Compound  Method  Remark  Result
ZrNI on In2Se3-up  r2SCAN+rVV10  unreliable, as it has next to no gap  binding energy 14.2 meV/Å²; spacing 3.64 Å
In2Se3-oct on BiBrTe  r2SCAN+rVV10  -  binding energy 12.6 meV/Å²; spacing 3.58 Å; interface dipole 0.191 eV
ZrSe2 on HfNBr  r2SCAN+rVV10  -  binding energy 13.56 meV/Å²; spacing 3.459 Å; interface dipole 0.103 eV